Simulation summary

With r²SCAN, we obtain for TlIn₂F₇ [Cmmm, no. 65] a zz component of the Tl electric-field-gradient tensor in its principal axis system of -6.61 ×10²¹ V/m², a Tl-site field-gradient asymmetry parameter of 0.75, a zz component of the In electric-field-gradient tensor in its principal axis system of 2.58 ×10²¹ V/m², an In-site field-gradient asymmetry parameter of 0.86, a magnitude of e²qQ/h at the In site of 48.1 MHz and a frequency of the uppermost In NQR line of 7.51 MHz. Calculations on Ge₂Te₃ [P3̄1m, no. 162] (carriers: holes, per-atom: 0.1) with r²SCAN yield a superconducting critical temperature Tc at a hole concentration of 0.1 per atom in r2SCAN of 4.1 K, a r2SCAN superconducting transition temperature from anisotropic theory with 0.1 holes per atom of 4.4 K, an e-ph coupling parameter for 0.1 doped holes per atom using the r²SCAN functional of 1.17 and a r2SCAN ωln for hole doping of 0.1 per atom of 4.1 meV.